First-principles data

Sr4Pd3Bi8 in #115 by r2SCAN+rVV10 => DOS(EF) 0.59 per eV per atom